Calculated properties

Ti2CoNiGe2 [Pmc21] | GGA-PBEsol | unit cell volume (Z = 2) 161.0 Å³
cubic YRuZn4 [F-43m] | HISS+SOC | unit-cell volume (Z = 4) 372.3 Å³ | volume per atom 15.51 Å³
Mg2Ta2O7 [P-1] | HSE | volume of the conventional unit cell 138.7 Å³ | number of formula units Z 1
monoclinic C20H12As4S4 [C2/c] | vdW-DF2 | unit cell volume 2349 Å³ | number of atoms in the cell 160
trigonal MgPb2ZnTe4 [P3m1] | PET-OMAD-S (machine-learned potential) | unit cell volume 298.4 Å³ | number of formula units Z 1
K2Mg2Te3 [Cmme] | r²SCAN | volume of the unit cell 1054 Å³ | number of atoms in the cell 28
monoclinic YSb3Te6 [P2_1/m] | r2SCAN+rVV10 | unit cell volume 666.0 Å³ | number of atoms in the cell 20
orthorhombic Ni2GaGe2 [Pmmn] | r²SCAN | unit-cell volume 139.3 Å³ | number of atoms in the cell 10 | volume per atom 13.93 Å³
cubic perovskite lead metastannate | PET-OMAD-S (machine-learned potential) | volume of the conventional unit cell (Z = 1) 67.61 Å³
tetragonal Mg5Zr3 [I4/mmm] | MS2 | conventional cell volume 349.9 Å³ | number of formula units Z 2
AgAl3 [Pmmn] | GGA-PBEsol | unit cell volume 129.4 Å³ | number of formula units Z 2 | volume per atom 16.17 Å³
orthorhombic ZrTaMo6 [Amm2] | GGA-PBEsol | unit cell volume 257.8 Å³ | number of formula units Z 2